First-principles data

PBEsol + spin-orbit coupling run on cubic YPt4Au (F-43m) finished: phonon-limited resistivity at 300 K = 49.0 μΩ cm
DFT-r2SCAN run on cubic TiVMoIr (F-43m) finished: phonon-limited resistivity at 300 K = 18.7 μΩ cm